DFT results

La2Te2S in Ibam, orthorhombic
functional: r2SCAN+rVV10
shear modulus: 19.9 GPa
Young's modulus: 53.0 GPa
Poisson ratio: 0.33
density: 5.64 g/cm³
hydrostatic bulk modulus: 51.6 GPa
universal anisotropy index: 0.85

Hf2Pt3Cu in P4mm, tetragonal
functional: r²SCAN
shear modulus: 72.4 GPa
Young's modulus: 193 GPa
Poisson ratio: 0.33
density: 16.7 g/cm³
hydrostatic bulk modulus: 193 GPa
universal anisotropy index: 0.93

SmAsO4 in I41/a, tetragonal
functional: r²SCAN
shear modulus: 70.1 GPa
Young's modulus: 183 GPa
Poisson ratio: 0.30
density: 6.52 g/cm³
hydrostatic bulk modulus: 154 GPa
universal anisotropy index: 0.41

gamma-Ti3O5
functional: r2SCAN+U
shear modulus: 87 GPa
Young's modulus: 227 GPa

C26H46O4 in P-1, triclinic
functional: r2SCAN+rVV10
shear modulus: 6.7 GPa
Young's modulus: 17.4 GPa
Poisson ratio: 0.30
density: 1.20 g/cm³
hydrostatic bulk modulus: 12.3 GPa
universal anisotropy index: 8.6

MnPd5 in P-62m, hexagonal
functional: r²SCAN
shear modulus: 51.5 GPa
Young's modulus: 140 GPa
Poisson ratio: 0.36
density: 10.9 g/cm³
hydrostatic bulk modulus: 168 GPa
universal anisotropy index: 0.16

Sc3C2F in Immm, orthorhombic
functional: r²SCAN
shear modulus: 108 GPa
Young's modulus: 255 GPa
Poisson ratio: 0.18
density: 3.84 g/cm³
hydrostatic bulk modulus: 134 GPa
universal anisotropy index: 0.11

MnO2 in I4/m
functional: r2SCAN+U
shear modulus: 51.0 GPa
Young's modulus: 136 GPa
Poisson ratio: 0.34
density: 4.27 g/cm³
hydrostatic bulk modulus: 136 GPa
universal anisotropy index: 9.4
lab value: density 4.21 g/cm³ (α); MnO2 (pyrolusite, P42/mnm): bulk modulus 260 GPa (isothermal)

BiSb3O9 in P21/m
functional: r²SCAN
shear modulus: 84.5 GPa
Young's modulus: 211 GPa
Poisson ratio: 0.25
density: 7.22 g/cm³
hydrostatic bulk modulus: 140 GPa
universal anisotropy index: 0.59

ScZr4P5 in I4/mmm, tetragonal
functional: r²SCAN
shear modulus: 80.9 GPa
Young's modulus: 202 GPa
Poisson ratio: 0.25
density: 5.06 g/cm³
hydrostatic bulk modulus: 134 GPa
universal anisotropy index: 1.1

Na3Ca2AuO6 in C2/m, monoclinic
functional: r²SCAN
shear modulus: 46.6 GPa
Young's modulus: 117 GPa
Poisson ratio: 0.26
density: 4.77 g/cm³
hydrostatic bulk modulus: 79.2 GPa
universal anisotropy index: 0.35

Hf2V2C3 in C2/m
functional: r²SCAN
shear modulus: 152 GPa
Young's modulus: 370 GPa

Nb6Mo5Ga in Immm, orthorhombic
functional: r²SCAN
shear modulus: 78.9 GPa
Young's modulus: 211 GPa
Poisson ratio: 0.33
density: 9.18 g/cm³
hydrostatic bulk modulus: 212 GPa
universal anisotropy index: 0.11

CrPd6Ag in P4/mmm
functional: r²SCAN
shear modulus: 50.9 GPa
Young's modulus: 138 GPa
Poisson ratio: 0.36
density: 11 g/cm³
hydrostatic bulk modulus: 164 GPa
universal anisotropy index: 1.1

Ho5RhAu9 in I4mm, tetragonal
functional: r²SCAN
shear modulus: 40 GPa
Young's modulus: 107 GPa

Li13Sn5 in P-3m1
functional: r²SCAN
shear modulus: 26.1 GPa
Young's modulus: 61.1 GPa
Poisson ratio: 0.17
density: 3.51 g/cm³
hydrostatic bulk modulus: 30.8 GPa
universal anisotropy index: 2.9
lab value: density 3.46 g/cm³